In3GaAs4 [P3m1], Ge substituting for Ga, 1 in 4; HSE03 (remark: doubtful); net spin moment of the cell 0.000 μB; largest spin moment on one atom 0.000 μB
CdGa2SiO6 [P-3m1], neutral Cd vacancy, 40-atom cell; optB88-vdW; net spin moment of the cell 1.996 μB; largest spin moment on one atom 0.266 μB
Y4S3O4 [Amm2, no. 38], V_Y⁰ (site 1 of 3), 33-atom simulation cell; PBEsol (remark: doubtful); net spin moment of the cell 0.330 μB; largest spin moment on one atom 0.046 μB
alpha-TeO2 [P41212], Cu substituting for Te, 1 in 16; MS0; net spin moment of the cell 1 μB; largest spin moment on one atom 0.154 μB